Calculated properties

* copper aluminum chromium sulfide CuAlCr<sub>4</sub>S<sub>8</sub> [F-43m, cubic]: r2SCAN electron effective mass 0.76 electron masses
* PtAg<sub>3</sub> intermetallic [I4/mmm, tetragonal], (1 0 0) slab, 6.1 Å film: PBEsol work function 4.77 eV
* langasite-type Ba<sub>3</sub>Ga<sub>3</sub>NbSi<sub>2</sub>O<sub>14</sub>, at 300 K: r2SCAN frequency below which heat is carried (50%) 46 cm-1, frequency below which heat is carried (90%) 159 cm-1
* silver vanadium chloride AgVCl<sub>5</sub> [C2/c, monoclinic]: r2SCAN + spin-orbit coupling spin magnetisation 0.06 T
* silver titanium fluoride Ag<sub>2</sub>TiF<sub>7</sub> [C2/c, monoclinic]: r2SCAN electron mass (along a) 13 m_e
* Co3Pd9Te8 [C2]: r2SCAN bulk modulus 79 GPa
* In3NP2 [Imm2], (100) surface, 7.9 Å film: LDA surface electron affinity 4.56 eV
* bcc W(110) on cubic ZnAl<sub>2</sub>O<sub>4</sub>(110): r2SCAN+rVV10 (remark: this method failed a lab check: work of separation) work of separation 2.10 J/m²